With r²SCAN with spin–orbit coupling, we obtain for p-type conduction in BaCaMgAsP [Cmc2_1] (remark: The undoped crystal's own electrons and holes change the coefficient by 10 μV/K or more up to 10¹⁸ per cm³ at 900 K, and the second set's often at heavier doping and lower temperature too. Those values hang on the gap, and on giving electrons and holes the same relaxation time. r2SCAN usually makes a gap too narrow. HSE06 gives these bands a gap of 1.29 eV) a highest power factor over relaxation time (300 K) of 4.8 ×10¹⁰ W/(m K² s), a highest power factor over relaxation time (600 K) of 13 ×10¹⁰ W/(m K² s) and a highest power factor over relaxation time (900 K) of 22 ×10¹⁰ W/(m K² s). Calculations on Ca2Ag2IrO6 [C2/m] with DFT-r2SCAN yield a gap slope with pressure of 0.1 meV/GPa, a calculated gap slope with log volume of 0.00 eV, a calculated least direct gap slope with log volume of 0.00 eV, a log moment slope with log volume of 0.09 and a hydrostatic bulk modulus of 57.1 GPa. Calculations on Lu4Ru7Ge6 [Im-3m] with DFT-r2SCAN yield a mean Bader basin volume (Lu) of 13.2 Å³, a mean Bader basin volume (Ru) of 17.9 Å³ and a mean Bader basin volume (Ge) of 16.9 Å³. Calculations on cobalt incorporated on the lithium sublattice (Co_{Li}) in K2LiAlP2 [Ibam] (in the growth that favours it most) with r²SCAN with HSE06 band edges (remark: further charges may be stable) yield a formation energy with Fermi level at valence band top (charge +1) of 0.18 eV, a formation energy with Fermi level at valence band top (charge 0) of 1.09 eV, a formation energy with Fermi level at valence band top (charge -1) of 3.66 eV and a formation energy with Fermi level at valence band top (charge -2) of 6.67 eV. With DFT (LDA), we obtain for a neutral Cu vacancy (next to 8 Au, 2 Cu and 2 Ni) in NiAu4Cu3 [Pmmm] (32-atom cell, from the pure elements) (remark: doubtful: it includes the strain energy of another functional's geometry) a formation energy of 1.19 eV. With DFT-r2SCAN, we obtain for ScTi2Ru [Immm] a shear modulus of 71.3 GPa, a Young's modulus of 180 GPa, a Poisson ratio of 0.26, a density of 5.83 g/cm³, a hydrostatic bulk modulus of 125 GPa and a universal anisotropy index of 0.16. With DFT-r2SCAN, we obtain for Mg2SnGeP4 [I-4] (remark: signs depend on the cell's orientation) a second-harmonic coefficient (d14) of 58.8 pm/V and a second-harmonic coefficient (d31) of -8.02 pm/V. Calculations on holes in Cu2CdGeTe4 [I-42m] with r²SCAN with spin–orbit coupling (remark: The undoped crystal's own electrons and holes change the coefficient by 10 μV/K or more up to 10¹⁹ per cm³ at 300 K, up to 10²⁰ at 600 K and up to 10²⁰ at 900 K, and the second set's often at heavier doping and lower temperature too. Those values, of which some even have their sign reversed, hang on the gap, and on giving electrons and holes the same relaxation time. r2SCAN usually makes a gap too narrow. HSE06 gives these bands a gap of 0.48 eV) yield a highest power factor over relaxation time (with a coefficient of at least 100 microvolt per K, 300 K) of 4.2 ×10¹⁰ W/(m K² s), a highest power factor over relaxation time (with a coefficient of at least 100 microvolt per K, 600 K) of 15 ×10¹⁰ W/(m K² s) and a highest power factor over relaxation time (with a coefficient of at least 100 microvolt per K, 900 K) of 35 ×10¹⁰ W/(m K² s). With DFT-r2SCAN, we obtain for ZrAsP [Pnma] a plasma frequency of 2.01 eV, a rms Fermi velocity of 5.29 ×10⁵ m/s, a resistivity times mean free path of 68.1 ×10⁻¹⁶ Ω m², a lowest plasma frequency of 1.32 eV, a highest plasma frequency of 2.34 eV and a resistivity times mean free path along best axis of 47.7 ×10⁻¹⁶ Ω m². Calculations on P on N's site next to interstitial F in wurtzite GaN [P63mc] with DFT-HSE06 yield a metastable transition level above valence band (+3/+2) of 1.19 eV, a metastable transition level below conduction band (+3/+2) of 2.00 eV, a metastable transition level above valence band (+2/+1) of 0.70 eV, a metastable transition level below conduction band (+2/+1) of 2.50 eV, a metastable transition level above valence band (+1/0) of 1.78 eV and a metastable transition level below conduction band (+1/0) of 1.42 eV. With SOGGA, we obtain for LaIr2Zn2 [I4/mmm] a density of states within about 0.2 eV of the Fermi level of 0.456 states/eV per atom. With r²SCAN+rVV10, we obtain for monolayer BiOBr on Co(0001) a unrelaxed work of separation of 0.461 J/m², a spacing of 2.71 Å, a work function of the contact of 5.19 eV and a change of vacuum level on adding the sheet of -0.808 eV.